r2SCAN with HSE06 band edges run on Ag6W3O8(TeO3)4 (space group C2/c), substitutional manganese impurity at the tellurium site (Mn_Te), site 8f at 0.08 0.36 0.04, in equilibrium with the phases into which the crystal would decompose finished: formation energy at the VBM for charge state -2 = 6.82 eV, formation energy at the VBM for charge state -3 = 10.89 eV
r2SCAN with HSE06 band edges run on Mg2OSe (space group Pmmn), magnesium interstitial (Mg_i), in the growth that favours it most finished: formation energy at the VBM for charge state +2 = -1.11 eV
r2SCAN with HSE06 band edges run on CuMg2InS4 (space group I-42m), substitutional aluminum impurity at the magnesium site (Al_Mg), in the growth that favours it most (remark: further charges may be stable) finished: formation energy at the VBM for charge state +1 = -1.20 eV, formation energy at the VBM for charge state -1 = 4.04 eV
r2SCAN with HSE06 band edges run on Zn3TeS2 (space group Cc), vacant sulfur site (Va_S), site 4a at 0.4 0.26 0.64, in the growth that favours it most finished: formation energy at the VBM for charge state +2 = -0.33 eV, formation energy at the VBM for charge state +1 = 1.32 eV, formation energy at the VBM for charge state 0 = 2.06 eV, formation energy at the VBM for charge state -1 = 4.13 eV, formation energy at the VBM for charge state -2 = 5.95 eV, formation energy at the VBM for charge state -3 = 9.27 eV
r2SCAN+rVV10 with HSE06 band edges run on trigonal SbI3, iodine interstitial (I_i), in equilibrium with the phases into which the crystal would decompose (remark: further charges may be stable) finished: formation energy at the VBM for charge state +4 = 0.98 eV, formation energy at the VBM for charge state +3 = 0.86 eV, formation energy at the VBM for charge state +2 = 0.97 eV, formation energy at the VBM for charge state +1 = 0.87 eV, formation energy at the VBM for charge state -1 = 3.06 eV
r2SCAN with HSE06 band edges run on ordered Ga0.5Al1.5O3 (space group R-3), vacant gallium site (Va_Ga), in the growth that favours it most (remark: further charges may be stable) finished: formation energy at the VBM for charge state -2 = 9.27 eV, formation energy at the VBM for charge state -3 = 12.47 eV
r2SCAN+rVV10 with HSE06 band edges run on AgMg2InTe4 (space group I-42m), antisite magnesium on the silver sublattice (Mg_Ag), in the growth that favours it most (remark: further charges may be stable) finished: formation energy at the VBM for charge state +1 = -0.89 eV, formation energy at the VBM for charge state -1 = 3.20 eV
r2SCAN with HSE06 band edges run on ordered ZnSe0.8S0.2 (space group R3m), substitutional nitrogen impurity at the sulfur site (N_S), in the growth that favours it most finished: formation energy at the VBM for charge state +1 = 3.08 eV, formation energy at the VBM for charge state 0 = 2.81 eV, formation energy at the VBM for charge state -1 = 2.92 eV
r2SCAN+rVV10 with HSE06 band edges run on AsS2 (space group P2_1), vacant arsenic site (Va_As), site 2a at 0.27 0.28 0.94, in the growth that favours it most (remark: From another starting structure this defect rearranged the whole cell, so a lower form exists, its energies are upper limits, and its levels may be wrong) finished: formation energy at the VBM for charge state +1 = 0.11 eV, formation energy at the VBM for charge state 0 = 1.35 eV, formation energy at the VBM for charge state -1 = 2.28 eV